Computed values

## YCuSbO (P4/nmm)
r2SCAN meta-GGA results
energy above the convex hull: 31 meV/atom
cohesive energy: 5.18 eV atom⁻¹
Fermi-level density of states: 0.19 per eV per atom
unrenormalised electronic heat capacity coefficient: 1.80 mJ/(mol K²)
crystallographic density Dx: 6.46 g/cc
spin-orbit-corrected formation energy per atom: -1.828 eV atom⁻¹

## orthorhombic Ba2Pt3Zn (Pmm2)
r2SCAN meta-GGA results
energy above the convex hull: 80 meV/atom
cohesive energy: 4.53 eV atom⁻¹
Fermi-level density of states: 0.40 per eV per atom
unrenormalised electronic heat capacity coefficient: 5.70 mJ/(mol K²)
crystallographic density Dx: 9.83 g/cc
spin-orbit-corrected formation energy per atom: -0.725 eV atom⁻¹

## hexagonal SrRuZn (P-6m2)
PBEsol+DMFT results
electronic specific heat coefficient Cel/T: 9.183 mJ/(mol K²)

## hexagonal ScZrCSe (P6_3mc)
r2SCAN meta-GGA results
energy above the convex hull: 45 meV/atom
cohesive energy: 6.34 eV atom⁻¹
Fermi-level density of states: 0.45 per eV per atom
unrenormalised electronic heat capacity coefficient: 4.24 mJ/(mol K²)
crystallographic density Dx: 5.75 g/cc